DFT results

- USbTe (space group P4/nmm): PBEsol E_f -0.46 eV per atom
- CaSi/AlGaAs2(110) contact: r²SCAN with HSE06 band edges (remark: this method failed a lab check: a barrier's change between two contacts on one III–V crystal; this method failed a lab check: a barrier's change between two nitrides or other such compounds on Si or Ge) Schottky barrier Φn 0.38 eV, Schottky barrier Φp 1.36 eV